Calculated properties

r²SCAN gives V$_{2}$PdPt (#65) an ε$_{2}$ at 0.5 eV excluding the intraband (Drude) term of 58, an ε$_{2}$ at 0.75 eV excluding the intraband (Drude) term of 38, an ε$_{2}$ at 1 eV excluding the intraband (Drude) term of 39, an ε$_{2}$ at 1.25 eV excluding the intraband (Drude) term of 38, an ε$_{2}$ at 1.5 eV excluding the intraband (Drude) term of 32 and an ε$_{2}$ at 2 eV excluding the intraband (Drude) term of 33.
r²SCAN predicts that SrCaPtZn (#38) has an ε$_{2}$ at 0.5 eV excluding the intraband (Drude) term of 51, an ε$_{2}$ at 0.75 eV excluding the intraband (Drude) term of 36, an ε$_{2}$ at 1 eV excluding the intraband (Drude) term of 24, an ε$_{2}$ at 1.25 eV excluding the intraband (Drude) term of 20, an ε$_{2}$ at 1.5 eV excluding the intraband (Drude) term of 14 and an ε$_{2}$ at 2 eV excluding the intraband (Drude) term of 13.
r²SCAN predicts that V$_{3}$C$_{2}$P (#194) has an ε$_{2}$ at 0.5 eV excluding the intraband (Drude) term of 75, an ε$_{2}$ at 0.75 eV excluding the intraband (Drude) term of 43, an ε$_{2}$ at 1 eV excluding the intraband (Drude) term of 24, an ε$_{2}$ at 1.25 eV excluding the intraband (Drude) term of 26, an ε$_{2}$ at 1.5 eV excluding the intraband (Drude) term of 25 and an ε$_{2}$ at 2 eV excluding the intraband (Drude) term of 20.
r2SCAN+rVV10 gives Bi2SbTe3 (P-3m1) an ε$_{2}$ at 3 eV excluding the intraband (Drude) term of 14 and an ε$_{2}$ at 5 eV excluding the intraband (Drude) term of 2.3.
r²SCAN gives Sc$_{2}$Cu$_{2}$Zn$_{3}$ (#12) an ε$_{2}$ at 3 eV excluding the intraband (Drude) term of 9.5 and an ε$_{2}$ at 5 eV excluding the intraband (Drude) term of 10.
r²SCAN predicts that YZn$_{12}$ (#139) has an ε$_{2}$ at 0.5 eV excluding the intraband (Drude) term of 57, an ε$_{2}$ at 0.75 eV excluding the intraband (Drude) term of 52, an ε$_{2}$ at 1 eV excluding the intraband (Drude) term of 44, an ε$_{2}$ at 1.25 eV excluding the intraband (Drude) term of 31, an ε$_{2}$ at 1.5 eV excluding the intraband (Drude) term of 30 and an ε$_{2}$ at 2 eV excluding the intraband (Drude) term of 37.
r²SCAN predicts that SrNbO3 (P4/mbm) has an ε$_{2}$ at 0.5 eV excluding the intraband (Drude) term of 1.0, an ε$_{2}$ at 0.75 eV excluding the intraband (Drude) term of 0.28, an ε$_{2}$ at 1 eV excluding the intraband (Drude) term of 0.11, an ε$_{2}$ at 1.25 eV excluding the intraband (Drude) term of 0.05, an ε$_{2}$ at 1.5 eV excluding the intraband (Drude) term of 0.03 and an ε$_{2}$ at 2 eV excluding the intraband (Drude) term of 0.02.
r²SCAN predicts that ScZrNi$_{2}$Sb$_{2}$ (#122) has an ε$_{2}$ at 0.5 eV excluding the intraband (Drude) term of 3.1, an ε$_{2}$ at 0.75 eV excluding the intraband (Drude) term of 1.2, an ε$_{2}$ at 1 eV excluding the intraband (Drude) term of 1.1, an ε$_{2}$ at 1.25 eV excluding the intraband (Drude) term of 1.6, an ε$_{2}$ at 1.5 eV excluding the intraband (Drude) term of 3.0 and an ε$_{2}$ at 2 eV excluding the intraband (Drude) term of 11.
r²SCAN gives Ca2In3Sn (Pmm2) an ε$_{2}$ at 3 eV excluding the intraband (Drude) term of 12 and an ε$_{2}$ at 5 eV excluding the intraband (Drude) term of 4.1.
r²SCAN predicts that Zr$_{3}$Pt$_{12}$Al (#123) has an ε$_{2}$ at 0.5 eV excluding the intraband (Drude) term of 24, an ε$_{2}$ at 0.75 eV excluding the intraband (Drude) term of 18, an ε$_{2}$ at 1 eV excluding the intraband (Drude) term of 16, an ε$_{2}$ at 1.25 eV excluding the intraband (Drude) term of 22, an ε$_{2}$ at 1.5 eV excluding the intraband (Drude) term of 31 and an ε$_{2}$ at 2 eV excluding the intraband (Drude) term of 37.
r²SCAN gives Sc2PtAuGe2 (P3m1) an ε$_{2}$ at 3 eV excluding the intraband (Drude) term of 16 and an ε$_{2}$ at 5 eV excluding the intraband (Drude) term of 11.
r²SCAN predicts that Sc$_{4}$Rh$_{7}$Sb$_{6}$ (#229) has an ε$_{2}$ at 3 eV excluding the intraband (Drude) term of 17 and an ε$_{2}$ at 5 eV excluding the intraband (Drude) term of 7.3.
r2SCAN+rVV10 predicts that Ca2InBiAs (P21/m) has an ε$_{2}$ at 0.5 eV excluding the intraband (Drude) term of 25, an ε$_{2}$ at 0.75 eV excluding the intraband (Drude) term of 27, an ε$_{2}$ at 1 eV excluding the intraband (Drude) term of 15, an ε$_{2}$ at 1.25 eV excluding the intraband (Drude) term of 13, an ε$_{2}$ at 1.5 eV excluding the intraband (Drude) term of 9.5 and an ε$_{2}$ at 2 eV excluding the intraband (Drude) term of 7.6.
r²SCAN gives Ag$_{8}$Sn$_{3}$ (#12) an ε$_{2}$ at 3 eV excluding the intraband (Drude) term of 9.5 and an ε$_{2}$ at 5 eV excluding the intraband (Drude) term of 4.1.
r²SCAN predicts that ScPt6Ga (P4/mmm) has an ε$_{2}$ at 0.5 eV excluding the intraband (Drude) term of 14, an ε$_{2}$ at 0.75 eV excluding the intraband (Drude) term of 25, an ε$_{2}$ at 1 eV excluding the intraband (Drude) term of 33, an ε$_{2}$ at 1.25 eV excluding the intraband (Drude) term of 35, an ε$_{2}$ at 1.5 eV excluding the intraband (Drude) term of 27 and an ε$_{2}$ at 2 eV excluding the intraband (Drude) term of 28.
r²SCAN gives Zr$_{2}$Cu$_{5}$Zn$_{12}$ (#166) an ε$_{2}$ at 0.5 eV excluding the intraband (Drude) term of 134, an ε$_{2}$ at 0.75 eV excluding the intraband (Drude) term of 73, an ε$_{2}$ at 1 eV excluding the intraband (Drude) term of 45, an ε$_{2}$ at 1.25 eV excluding the intraband (Drude) term of 29, an ε$_{2}$ at 1.5 eV excluding the intraband (Drude) term of 20 and an ε$_{2}$ at 2 eV excluding the intraband (Drude) term of 15.
r²SCAN predicts that Sc2MgZn2 (P4/mbm) has an ε$_{2}$ at 0.5 eV excluding the intraband (Drude) term of 88, an ε$_{2}$ at 0.75 eV excluding the intraband (Drude) term of 62, an ε$_{2}$ at 1 eV excluding the intraband (Drude) term of 34, an ε$_{2}$ at 1.25 eV excluding the intraband (Drude) term of 22, an ε$_{2}$ at 1.5 eV excluding the intraband (Drude) term of 18 and an ε$_{2}$ at 2 eV excluding the intraband (Drude) term of 20.
r²SCAN predicts that Ba$_{2}$In$_{3}$Ge (#8) has an ε$_{2}$ at 3 eV excluding the intraband (Drude) term of 17 and an ε$_{2}$ at 5 eV excluding the intraband (Drude) term of 4.6.
r²SCAN gives Mg$_{3}$Pt$_{12}$Ga (#123) an ε$_{2}$ at 3 eV excluding the intraband (Drude) term of 13 and an ε$_{2}$ at 5 eV excluding the intraband (Drude) term of 5.9.
r²SCAN gives Ti$_{3}$Cu$_{4}$In (#123) an ε$_{2}$ at 3 eV excluding the intraband (Drude) term of 9.6 and an ε$_{2}$ at 5 eV excluding the intraband (Drude) term of 9.9.
r2SCAN+rVV10 predicts that Ca4La2Sb3O2 (I4/mmm) has an ε$_{2}$ at 0.5 eV excluding the intraband (Drude) term of 3.2, an ε$_{2}$ at 0.75 eV excluding the intraband (Drude) term of 0.96, an ε$_{2}$ at 1 eV excluding the intraband (Drude) term of 0.79, an ε$_{2}$ at 1.25 eV excluding the intraband (Drude) term of 0.38, an ε$_{2}$ at 1.5 eV excluding the intraband (Drude) term of 0.83 and an ε$_{2}$ at 2 eV excluding the intraband (Drude) term of 2.6.
r²SCAN gives LaYRu2Zn (Imm2) an ε$_{2}$ at 3 eV excluding the intraband (Drude) term of 18 and an ε$_{2}$ at 5 eV excluding the intraband (Drude) term of 6.5.
r²SCAN predicts that Y$_{3}$Ga$_{4}$Ge$_{2}$ (#189) has an ε$_{2}$ at 3 eV excluding the intraband (Drude) term of 21 and an ε$_{2}$ at 5 eV excluding the intraband (Drude) term of 6.2.
r2SCAN+rVV10 gives K$_{4}$Ag$_{3}$Br$_{10}$ (#139) an ε$_{2}$ at 0.5 eV excluding the intraband (Drude) term of 23, an ε$_{2}$ at 0.75 eV excluding the intraband (Drude) term of 14, an ε$_{2}$ at 1 eV excluding the intraband (Drude) term of 4.7, an ε$_{2}$ at 1.25 eV excluding the intraband (Drude) term of 2.4, an ε$_{2}$ at 1.5 eV excluding the intraband (Drude) term of 2.1 and an ε$_{2}$ at 2 eV excluding the intraband (Drude) term of 1.2.
r2SCAN+rVV10 gives BaCaRh$_{2}$Ge$_{2}$ (#99) an ε$_{2}$ at 3 eV excluding the intraband (Drude) term of 11 and an ε$_{2}$ at 5 eV excluding the intraband (Drude) term of 5.1.
r²SCAN predicts that Ta$_{3}$FeRu$_{2}$ (#65) has an ε$_{2}$ at 3 eV excluding the intraband (Drude) term of 22 and an ε$_{2}$ at 5 eV excluding the intraband (Drude) term of 15.
r²SCAN gives Ba$_{2}$AgGa$_{3}$Al$_{4}$ (#115) an ε$_{2}$ at 0.5 eV excluding the intraband (Drude) term of 49, an ε$_{2}$ at 0.75 eV excluding the intraband (Drude) term of 35, an ε$_{2}$ at 1 eV excluding the intraband (Drude) term of 25, an ε$_{2}$ at 1.25 eV excluding the intraband (Drude) term of 21, an ε$_{2}$ at 1.5 eV excluding the intraband (Drude) term of 22 and an ε$_{2}$ at 2 eV excluding the intraband (Drude) term of 27.
r²SCAN predicts that ordered Mg$_{0.5}$Zn$_{0.5}$Cu (#225) has an ε$_{2}$ at 3 eV excluding the intraband (Drude) term of 17 and an ε$_{2}$ at 5 eV excluding the intraband (Drude) term of 4.4.
r²SCAN gives Sr$_{2}$PtZn$_{3}$Ga$_{4}$ (#115) an ε$_{2}$ at 3 eV excluding the intraband (Drude) term of 10 and an ε$_{2}$ at 5 eV excluding the intraband (Drude) term of 5.6.
r²SCAN predicts that ZrAu$_{5}$ (#189) has an ε$_{2}$ at 3 eV excluding the intraband (Drude) term of 17 and an ε$_{2}$ at 5 eV excluding the intraband (Drude) term of 9.9.
r2SCAN+rVV10 predicts that Y6InAs2Te3 (C2/m) has an ε$_{2}$ at 0.5 eV excluding the intraband (Drude) term of 24, an ε$_{2}$ at 0.75 eV excluding the intraband (Drude) term of 14, an ε$_{2}$ at 1 eV excluding the intraband (Drude) term of 14, an ε$_{2}$ at 1.25 eV excluding the intraband (Drude) term of 13, an ε$_{2}$ at 1.5 eV excluding the intraband (Drude) term of 10 and an ε$_{2}$ at 2 eV excluding the intraband (Drude) term of 6.4.
r²SCAN gives YPt$_{7}$Bi$_{2}$P$_{2}$ (#139) an ε$_{2}$ at 0.5 eV excluding the intraband (Drude) term of 77, an ε$_{2}$ at 0.75 eV excluding the intraband (Drude) term of 43, an ε$_{2}$ at 1 eV excluding the intraband (Drude) term of 36, an ε$_{2}$ at 1.25 eV excluding the intraband (Drude) term of 38, an ε$_{2}$ at 1.5 eV excluding the intraband (Drude) term of 33 and an ε$_{2}$ at 2 eV excluding the intraband (Drude) term of 26.